First-principles data

compound  symmetry  system  theory  remark  result
magnesium monoxide  Fm-3m  O monovacancy  r²SCAN with HSE06 band edges  further charges may be stable  0–0 transition energy for hole capture starting from charge state 0 3.92 eV; relaxation energy E_rel (hole capture, initial charge 0) 1.18 eV; average phonon energy for hole capture in charge state 0 69 meV; lower limit of the Huang-Rhys parameter for hole capture at q = 0 17.3; classical energy barrier for hole capture by multiphonon emission at charge 0 1.58 eV; free-to-bound emission peak (radiative hole capture, initial q = 0) 2.73 eV
Ge2S4Si  P21/c  Ge-on-Si antisite  r²SCAN+rVV10 with HSE06 band edges  -  0–0 transition energy for hole capture starting from charge state -2 1.62 eV; relaxation energy E_rel (hole capture, initial charge -2) 0.65 eV; average phonon energy for hole capture in charge state -2 18 meV; lower limit of the Huang-Rhys parameter for hole capture at q = -2 35.6; classical energy barrier for hole capture by multiphonon emission at charge -2 0.37 eV; free-to-bound emission peak (radiative hole capture, initial q = -2) 0.98 eV
BiCa2GaO6  P21/c  Ca monovacancy  r²SCAN with HSE06 band edges  -  zero-phonon line for electron capture in charge state -1 1.38 eV; structural relaxation energy after a defect of charge -1 captures an electron 0.67 eV; mean phonon energy of the q → q − 1 electron-capture transition with q = -1 48 meV; lower bound on the Huang–Rhys factor S for electron capture in charge state -1 14.0; classical NMP barrier (e⁻ capture, initial charge state -1) 0.19 eV; photoluminescence peak energy for radiative recombination of a conduction-band electron with the defect in charge state -1 0.71 eV
AlGaSe6Zn3  R3  Se monovacancy, 3a site at (0, 0, 0.29)  r²SCAN with HSE06 band edges  further charges may be stable  0–0 transition energy for hole capture starting from charge state +1 1.66 eV; relaxation energy E_rel (hole capture, initial charge +1) 1.66 eV; average phonon energy for hole capture in charge state +1 14 meV; lower limit of the Huang-Rhys parameter for hole capture at q = +1 119.0; classical energy barrier for hole capture by multiphonon emission at charge +1 0.00 eV